Computed values

At the r2SCAN+D3(BJ) level, an isolated sheet of ScCl in No. 166 (1L) shows an energy of cleavage of 0.26 J/m².

According to DFT-r2SCAN, RbAu(IO3)4 in C2 has a valence-band separation Ev1 − Ev2 of 0.05 eV.

According to DFT-r2SCAN, CaMgSn6 in No. 123 has a principal EFG component Vzz at the Ca site of 0.41 ×10²¹ V/m², an asymmetry parameter of the electric field gradient at Ca of 0.00, an unsigned quadrupole coupling constant (QCC) of Ca of 0.406 MHz, a position of the highest-frequency peak in the calcium NQR spectrum of 0.087 MHz and a principal EFG component Vzz at the Mg site of -0.03 ×10²¹ V/m².

At the DFT-HSE06 level, the point defect Ge(Al) (10-fold site) in PdAl2 in No. 62 (1-in-16 replacement) shows a substitution energy E_sub of 0.94 eV.

According to DFT-r2SCAN, Mg3MoN4 in No. 31 has a Mg a-axis RMS displacement at 298 K of 0.074 Å, an rms displacement of Mg along the b axis at 298 K of 0.074 Å, a √⟨u_c²⟩ of Mg at 298 K of 0.084 Å, a Mo a-axis RMS displacement at 298 K of 0.055 Å, an rms displacement of Mo along the b axis at 298 K of 0.055 Å and a √⟨u_c²⟩ of Mo at 298 K of 0.062 Å.

According to r2SCAN+rVV10, a titanium nitride (001)/corundum-structured indium oxide (0001) stack has a film–substrate separation of 2.14 Å.

At the r2SCAN with the gap of HSE06, with independent particles level, SrMg2N2 in P-3m1 shows a maximum principal index of refraction at λ = 1310 nm of 2.31.

According to DFT-r2SCAN, Au2SiBi in No. 166 has a principal EFG component Vzz at the Si site of 2.58 ×10²¹ V/m², an asymmetry parameter of the electric field gradient at Si of 0.00, a principal EFG component Vzz at the Bi site of 3.02 ×10²¹ V/m², an asymmetry parameter of the electric field gradient at Bi of 0.00, an unsigned quadrupole coupling constant (QCC) of Bi of 30.8 MHz and a position of the highest-frequency peak in the bismuth NQR spectrum of 5.14 MHz.

According to DFT-r2SCAN, the 119Sn nuclear gamma resonance (NGR) spectrum of Sr2Rh4SnGe3 in No. 115 has a tin isomer shift referenced to SnO2 or CaSnO3 of 1.75 mm/s, a Sn quadrupole splitting of 1.13 mm/s, a principal EFG component Vzz at the Sn site of -13.6 ×10²¹ V/m² and an asymmetry parameter of the electric field gradient at Sn of 0.00.

At the DFT-PBEsol level, Zr2Nb2Ge3 in C2/m shows a cell volume per atom of 18.0 A^3/atom.

At the DFT-HSE06 level, RbYU2O8 in No. 166 shows a theoretical band gap of 3.57 eV.

According to r2SCAN+rVV10 with HSE06 band edges, an orthorhombic tungsten diphosphide (010) contact on tetragonal Cu2HgSiTe4(001) (remark: this method failed a lab check: a barrier's change between two metals on one substrate) has an electron Schottky barrier of 0.20 eV and a hole Schottky barrier of 0.49 eV.

At the DFT-r2SCAN level, Sc4Mg3Pt in No. 123 shows a theoretical band gap of 0.00 eV.

At the DFT-r2SCAN level, PdS2 in No. 58 shows a principal EFG component Vzz at the S site of 15.4 ×10²¹ V/m², an asymmetry parameter of the electric field gradient at S of 0.13, an unsigned quadrupole coupling constant (QCC) of S of 25.8 MHz and a position of the highest-frequency peak in the sulfur NQR spectrum of 12.9 MHz.

At the DFT-r2SCAN level, Ba2CuTeO6 in I4/mmm shows a net spin moment of 0.00 μB per atom.

At the r2SCAN+rVV10 level, Sn2Te3 in No. 166 shows a shear modulus μ of 8.1 GPa, a tensile modulus of 22.6 GPa, a Poisson coefficient of 0.39, a crystal density of 6.50 g/cc, a bulk modulus of elasticity of 32.2 GPa and a universal anisotropy index A^U of 3.3.

At the r2SCAN + SOC level, Zn2AsBr in No. 122 shows a valence-band spin-splitting energy of 24 meV and a spin splitting of the conduction band of 0.00 meV.

When Mg2Al4Si5O18 (Cccm) is measured, the refractive index is 1.5 (cordierite) and the size of the birefringence is 0.01 (cordierite). At the DFT-r2SCAN level, cordierite (Mg2Al4Si5O18) shows an electronic contribution to the dielectric constant of 2.31, an ionic contribution to the dielectric constant of 2.38, a refractive index n of 1.52, a birefringence of 0.003, an electronic zero-frequency reflectivity R(0) of 0.043 and an αel of 28.2 Å³ per formula unit.

According to DFT-r2SCAN, MgZn2(AsO4)2 in P21/c has a DOS effective mass md* of the conduction band of 0.39 m₀, a 300 K effective density of conduction-band states NC of 6.1e+18 per cm³, an energy difference between the first and second conduction bands of 2.11 eV, a hole effective mass of 4.7 m₀, a DOS effective mass m*_DOS (holes) of 8.4 m₀ and a Nv at room temperature of 6.2e+20 per cm³.

At the DFT-r2SCAN level, Cu2CoGeSe4 in I-42m shows an in-plane (ab) electron effective mass of 1.2 m₀ and an electron effective mass along [001] of 8.8 m₀.

At the revTPSS level, NaSc(SeO3)2 in No. 62 shows an E_form of -1.72 eV atom⁻¹.

At the r2SCAN+rVV10 level, BiSn4S5 in I4 shows a theoretical band gap of 0.00 eV.

According to DFT-r2SCAN, TaMnRuAl in No. 99 has a n(Ta 5d) per atom summed over filled states of 3.9, a Ta 5d-band center vs. EF (occupied states) of -2.99 eV, a n(Mn 3d) per atom summed over filled states of 5.8, a Mn 3d-band center vs. EF (occupied states) of -2.33 eV, a n(Ru 4d) per atom summed over filled states of 7.4 and a Ru 4d-band center vs. EF (occupied states) of -3.04 eV.

At the DFT (LDA) level, In2S3 in R-3c (remark: doubtful: the gap is so narrow that the bands may be inverted) shows a me* of 0.05 m₀.